DFT results

r²SCAN+rVV10 predicts that a neutral Sr vacancy (V_Sr) in strontium indium phosphide Sr3In2P4 (space group Pnnm, orthorhombic) (4g (0.29, 0.2, 0), strontium-rich growth) has a defect formation energy of 4.8 eV.

r²SCAN shifted to the HSE06 gap gives the lanthanum lutetium oxide LaLuO3 (space group Pnma, orthorhombic) a refractive index at long wavelengths of 1.98, an electronic permittivity of 3.92, a refractive index at 589 nm of 2.01, a birefringence at long wavelengths of 0.041, a birefringence at 589 nm of 0.043 and a Abbe number of 49.

r²SCAN+rVV10 predicts that the copper chromium telluride Cu2CrTe4 (space group I-42m, tetragonal) (remark: without LO-TO splitting) has a top optical phonon of 282 cm-1.

r²SCAN+rVV10 shifted to the HSE06 gap gives C12H44Cl12In2N6O4 (space group P-1, triclinic) an onset of direct absorption at 1 per μm of 5.71 eV, a calculated onset above band gap of 0.25 eV, an onset of direct absorption at 10 per μm of 5.93 eV, a direct absorption at 589 nm of 0.00 per μm and an efficiency of an ideal solar cell 0.5 μm thick by direct absorption of 0.0 %.

r²SCAN+U gives CoIn2O4 (space group Fd-3m) a rms displacement along one axis at 298 K (Co) of 0.074 Å, a rms displacement along one axis at 298 K (In) of 0.068 Å and a rms displacement along one axis at 298 K (O) of 0.075 Å.

HSE06+SOC gives electrons in HgC4N3H5Cl2 (space group P21/m) a highest power factor over relaxation time (300 K) of 4.1 ×10¹⁰ W/(m K² s), a highest power factor over relaxation time (600 K) of 11 ×10¹⁰ W/(m K² s) and a highest power factor over relaxation time (900 K) of 16 ×10¹⁰ W/(m K² s).

r2SCAN meta-GGA gives a neutral Ga vacancy in HfGa2 (space group I41/amd) (site 8e at 0 0.25 0.12, Ga-rich) a defect formation energy of 1.0 eV.

r²SCAN+rVV10 gives the (001) surface of Hg3SeS2 (space group Cc) (ending in SeS2 over 3 Hg and, on the other side, ending in 3 Hg over SeS2) a mean surface energy of 0.60 J/m² and a mean tensile surface stress averaged over directions of 0.7 N/m.

HISS predicts that K4Na2PBi (space group P-6m2, hexagonal) has a bulk modulus of 16 GPa.

HSE06 hybrid DFT predicts that a native S interstitial (S_i) in Sb8Se3S9 (space group P-1, triclinic) (remark: further charges may be stable) has a transition level above valence band (+4/0) of 0.40 eV, a transition level below conduction band (+4/0) of 1.29 eV, a transition level above valence band (0/-2) of 1.21 eV and a transition level below conduction band (0/-2) of 0.47 eV.

r²SCAN+rVV10 gives the (20-1) surface plane of gold tin antimonide Au3Sn2Sb2 (space group C2/m, monoclinic) (half a plane of Au termination above AuSb) a tensile surface stress averaged over directions of 0.1 N/m.

r²SCAN+rVV10 gives Pd3S(110) with a MgCu2(100) overlayer a work of separation of 3.22 J/m², a shortest distance across of 2.21 Å and a contact potential of -0.71 eV.

r²SCAN+rVV10 with HSE06 band edges predicts that a Te vacancy (V_Te) in AgCuCdSiTe4 (space group I-4, tetragonal) (at the chemical potential limit most favorable to the defect) has a formation energy with Fermi level at valence band top (charge 0) of 2.08 eV, a formation energy with Fermi level at valence band top (charge -1) of 2.99 eV and a formation energy with Fermi level at valence band top (charge -2) of 4.07 eV.

r²SCAN+U predicts that Ce2Br5Cl (space group Pm, monoclinic) has an effective density of valence states at 300 K of 2e+21 per cm³, a distance to the next valence band of its spin of 0.00 eV and a distance to the valence top of the other spin of 0.63 eV.

r2SCAN meta-GGA predicts that the (100) surface plane of yttrium cobalt germanide YCoGe (space group Pnma, orthorhombic) (Ge termination above Co) has a tensile surface stress averaged over directions of 0.9 N/m.

r2SCAN meta-GGA gives the cesium beryllium oxide Cs2Be2O3 (space group P2_1/c, monoclinic) an electrons per atom (filled shells, Cs 5p) of 5.9, a band centre from the valence band top (filled shells, Cs 5p) of -7.31 eV, an electrons per atom (filled shells, O 2p) of 5.2 and a band centre from the valence band top (filled shells, O 2p) of -1.49 eV.

r2SCAN meta-GGA predicts that the titanium palladium antimonide Ti3Pd4Sb4 (space group I-42m, tetragonal) has a strongest Raman line of 229 cm-1, a strongest Raman line percent of area of 27, a strongest Raman line efficiency of 4100 ×10⁻⁹ per cm per sr, a total Raman efficiency of 15000 ×10⁻⁹ per cm per sr and a mean electronic permittivity of 20.22.

r²SCAN+rVV10 gives the silver zinc indium telluride AgZnInTe3 (space group Cm, monoclinic) a volume of 32 Å³/atom.

r2SCAN meta-GGA predicts that Rh4Sn5 intermetallic (space group Fmmm, orthorhombic) has an interband ε2 (3 eV) of 13 and an interband ε2 (5 eV) of 10.

r2SCAN meta-GGA predicts that Sr3Ca7Zn4 intermetallic (space group C2/m, monoclinic) has an energy of formation of -0.1 eV/atom.

r²SCAN+rVV10 predicts that the samarium ytterbium selenide SmYbSe3 (space group Cmcm, orthorhombic) has a plasma frequency of 0.60 eV, a rms Fermi velocity of 1.29 ×10⁵ m/s, a resistivity times mean free path of 258 ×10⁻¹⁶ Ω m², a lowest plasma frequency of 0.44 eV, a highest plasma frequency of 0.76 eV and a resistivity times mean free path along best axis of 197 ×10⁻¹⁶ Ω m².

r2SCAN meta-GGA predicts that CaH4P2O8 (space group P-1) has a mean electron mass of 0.55 m_e.

HSE06 hybrid DFT predicts that the (010) surface of Al2O3 (space group Pna21) (ending in O over half a plane of O and Al, from the bulk band edges) has a surface electron affinity of 2.1 eV. When Al2O3 (phase not stated) is measured, the surface electron affinity is 1.92 eV.

r²SCAN+U gives the yttrium vanadium fluoride YVF5 (space group C2/c, monoclinic) (for T = 300 K) a frequency below which heat is carried (50%) of 61 cm-1 and a frequency below which heat is carried (90%) of 206 cm-1.